DFT results

Crystal; Symmetry; System; Theory; Mean relative phonon linewidth at room temperature (r2SCAN) [%]; off-diagonal fraction κOD/κL at room temperature (BTE, r2SCAN) [%]
hexagonal Ce2Ta3Nb3S12 (cerium tantalum niobium sulfide); P-62m; temperature: 300; Boltzmann equation in r2SCAN; 0.4; 1.32